Simulation summary

According to PW91, rhombohedral TiWC in R3m, No. 160 has a volume of 13 Å³/atom. According to r2SCAN+rVV10, Bi2Ge7Te10 in R-3m has a volume of 28 Å³/atom. According to DFT-PBEsol, hcp Hf in P63/mmc (at 6 GPa) has a change in volume of -4.704 %. At the hybrid DFT (HSE06) level, orthorhombic aluminium orthovanadate (AlVO₄) in Cmcm, No. 63 shows a calculated least direct gap of 4.75 eV.